Computed values

When Li$_{2}$Cu$_{7}$V$_{3}$Te$_{12}$ (space group Cmm2, #35) is calculated with r2SCANh, the unit cell volume is 1281 Å³, the number of atoms in the cell is 48 and the volume per atom is 26.69 Å³.

When CsNb3Sn5 (space group P6/mmm) is calculated with r2SCAN meta-GGA, the unit cell volume (9 atoms) is 279.3 Å³.

We ran r2SCAN meta-GGA on Nb8MoC9 (space group I4/mmm) and found that its unit cell volume is 401.8 Å³, its number of formula units Z is 2 and its volume per atom is 11.16 Å³.

We ran r2SCAN+rVV10 on HgTe6 (space group C2) and found that its unit cell volume is 935.8 Å³, its number of formula units Z is 4 and its volume per atom is 33.42 Å³.

We ran rVV10 on orthorhombic Sb$_{2}$Se$_{3}$ and found that its unit cell volume is 577.0 Å³ and its number of atoms in the cell is 20.

When Nb10C7 (space group C2/m) is calculated with r2SCAN meta-GGA, the unit cell volume (Z = 2) is 442.3 Å³.

We ran SevenNet-0 (machine-learned potential) on RuFe$_{2}$Co (space group P4/mmm, #123) (remark: doubtful: it relaxed to a cell whose proportions differ from the given one's by over 8%) and found that its unit cell volume (Z = 1) is 49.83 Å³.

We ran r2SCAN meta-GGA on Co$_{4}$FePtNi$_{12}$ (space group P$\bar{1}$, #2) and found that its unit cell volume (18 atoms) is 197.2 Å³.

When Ag$_{3}$TaTe$_{4}$ (space group P$\bar{4}$3m, #215) is calculated with r2SCAN+rVV10, the unit cell volume is 256.3 Å³ and the number of atoms in the cell is 8.

When TaIrSi$_{2}$ (space group Pmn2$_{1}$, #31) is calculated with PET-MAD-S 1.6 (machine-learned potential), the unit cell volume (Z = 2) is 114.3 Å³.

When Zr$_{5}$CN$_{4}$ (space group C2/m, #12) is calculated with r2SCAN meta-GGA, the unit cell volume (20 atoms) is 245.6 Å³.

We ran r2SCAN meta-GGA on Pt$_{3}$HgCd$_{2}$ (space group P4/nmm, #129) and found that its unit cell volume is 209.9 Å³, its number of formula units Z is 2 and its volume per atom is 17.49 Å³.

We ran r2SCAN meta-GGA on CsTlIn$_{2}$ICl$_{3}$ (space group Cm, #8) and found that its unit cell volume is 1182 Å³ and its number of formula units Z is 4.

We ran PBEsol+D3 on I4BrF3 (space group Imm2) and found that its unit cell volume is 417.3 Å³, its number of atoms in the cell is 16 and its volume per atom is 26.08 Å³.

We ran r2SCAN meta-GGA on TiCuGeSi (space group P4/nmm, #129) and found that its unit cell volume (8 atoms) is 114.3 Å³.

When AuIn (space group Cmcm, #63) is calculated with r2SCAN meta-GGA, the unit cell volume (8 atoms) is 168.2 Å³.